Crystal  Symmetry  Functional  Result
triclinic C₁₆H₁₆N₂O₃S  P-1  r2SCAN+rVV10  electron occupation of the 2p subshell per carbon atom 2.7; normalized first moment of the occupied C 2p projected density of states about the VBM -5.31 eV; electron occupation of the 1s subshell per hydrogen atom 0.7; normalized first moment of the occupied H 1s projected density of states about the VBM -6.04 eV; electron occupation of the 2p subshell per oxygen atom 4.3; normalized first moment of the occupied O 2p projected density of states about the VBM -4.50 eV
Ba2ZnIn7  P-4m2  r2SCAN  electron occupation of the 5p subshell per barium atom 6.0; occupied Ba 5p band center relative to the Fermi level -14.11 eV; electron occupation of the 3d subshell per zinc atom 10; occupied Zn 3d band center relative to the Fermi level -7.33 eV; electron occupation of the 5s subshell per indium atom 1.2; occupied In 5s band center relative to the Fermi level -5.72 eV
PbHgPaBr6  P-31c  r2SCAN+rVV10  electron occupation of the 6s subshell per lead atom 2.0; normalized first moment of the occupied Pb 6s projected density of states about the VBM -8.11 eV; electron occupation of the 6p subshell per lead atom 1.3; electron occupation of the 5d subshell per mercury atom 10; normalized first moment of the occupied Hg 5d projected density of states about the VBM -4.85 eV; electron occupation of the 6d subshell per protactinium atom 2.2
orthorhombic La₅Sb₄Te  Immm  r2SCAN+rVV10  electron occupation of the 5d subshell per lanthanum atom 2.0; electron occupation of the 4f subshell per lanthanum atom 0.2; occupied La 4f band center relative to the Fermi level -1.85 eV; electron occupation of the 5s subshell per antimony atom 1.5; occupied Sb 5s band center relative to the Fermi level -9.01 eV; electron occupation of the 5p subshell per antimony atom 3.7